At the LDA level, tetragonal LaPdCuSi2 (lanthanum palladium copper silicide) (No. 119) shows a total magnetic moment of 0.00 μB/formula unit.
At the r2SCAN level, orthorhombic intermetallic LiCaTl (No. 62) shows a total magnetic moment of 0.00 μB/formula unit.